| Crystal | Symmetry | Case | Functional | Remark | Result |
|---|---|---|---|---|---|
| Ba2HfSnO6 | Fm-3m | - | r2SCAN | - | theoretical density 7.75 g cm⁻³; energy above the convex hull of competing phases -8 meV atom⁻¹; E_coh per atom 6.15 eV per atom |
| CsRbH2Cl4 | I422 | (100) surface, 7.2 Å film | PBEsol | - | surface energy σ 0.10 J/m^2 |
| ZnTeSeO5 | Cc | - | r²SCAN+rVV10 | - | volume 13.5 Å^3/atom |
| Cr3Ta8O24 | P2/m | temperature: 300 | r²SCAN+U | - | four-phonon contribution to the total scattering rate of heat-carrying phonons at 300 K (BTE, r2SCAN+U) 7.7 %; mean free path at which the normalized cumulative κph reaches 0.5 at 300 K in r²SCAN+U BTE calculations 39.6 nm |
| LaCo2AlC | Cmcm | - | r2SCAN | - | volume 15.2 Å^3/atom |
| C17H15BrO | P-1 | - | r²SCAN+rVV10 | - | average partial charge on carbon by Bader partitioning 0.03 e; average partial charge on hydrogen by Bader partitioning 0.05 e; average partial charge on oxygen by Bader partitioning -1.19 e; average partial charge on bromine by Bader partitioning -0.11 e |
| amorphous O-Ti (33.3 at.% Ti, balance O) | - | substitutional Bi impurity at the Ti site, avg. over sites | HSE06 | this method missed its lab check; a learned potential made the glass | vertical transition level (-1 → 0) relative to the valence band maximum 0.45 eV; energy separation from the vertical -1 → 0 level up to the conduction band edge 3.79 eV |
| HfY–amorphous ZrO2 interface | - | - | r2SCAN | a learned potential made the glass | electrode work function (WF) after interface cleavage 3.16 eV; unrelaxed interfacial separation energy per unit area 4.39 J/m^2 |
| CaAu8Sn3 | R3m | - | r2SCAN | - | imaginary part of the dielectric constant due to interband transitions at 0.5 eV 124; imaginary part of the dielectric constant due to interband transitions at 0.75 eV 68; imaginary part of the dielectric constant due to interband transitions at 1 eV 60; imaginary part of the dielectric constant due to interband transitions at 1.25 eV 35; imaginary part of the dielectric constant due to interband transitions at 1.5 eV 28; imaginary part of the dielectric constant due to interband transitions at 2 eV 23 |
| TlWH2Cl8 | P-1 | - | r²SCAN+U+rVV10 shifted to the HSE06 gap | - | calculated onset–gap separation (E_onset − E_gap) 0.28 eV; E_onset (direct absorption, α = 10/μm) 2.64 eV; direct absorption coefficient at 589 nm 0.00 per μm; ideal solar conversion efficiency of a 0.5 micron thick PV cell without phonon-assisted absorption 14.3 % |
| BaPdAs2 | Cmcm | - | r²SCAN + SOC | The undoped crystal's own electrons and holes change the coefficient by 10 μV/K or more up to 10²¹ per cm³ at 300 K, up to 10²¹ at 600 K and up to 10²¹ at 900 K, and the second set's often at heavier doping and lower temperature too. Those values, of which some even have their sign reversed, hang on the overlap, and on giving electrons and holes the same relaxation time. r2SCAN can close a real gap | undoped conductivity σ divided by scattering time τ at 300 K 270 ×10¹⁸ per Ω m s; undoped conductivity σ divided by scattering time τ at 600 K 270 ×10¹⁸ per Ω m s; undoped conductivity σ divided by scattering time τ at 900 K 270 ×10¹⁸ per Ω m s |
| SrZrO3 | Pnma | gap: HSE06, wavelength: 589, thickness: 500 | r²SCAN with independent particles and HSE06's gap, where absorption reaches 1 per μm | by direct transitions alone, 0.18 eV above the indirect gap | photon energy at which the absorption coefficient reaches 1 μm⁻¹ 5.51 eV |
| Sc3RhCu2 | P-3m1 | - | r2SCAN | - | ΔEf -0.53 eV per atom |
| ScTi5Ga6 | C2/m | - | r2SCAN | - | ⟨V_Bader⟩(Sc) 11.2 Å3; ⟨V_Bader⟩(Ti) 12.2 Å3; ⟨V_Bader⟩(Ga) 19.9 Å3 |
| Ga8SbBr8Cl7 | P2 | - | evGW0 | - | calculated Eg 2.59 eV |
| MnPt3Se8 | C2/m | - | PBEsol+DMFT | - | maximum long-time d-shell magnetic moment in the paramagnetic phase 3.484 μB; highest instantaneous on-site magnetic moment of the d electrons 3.677 μB |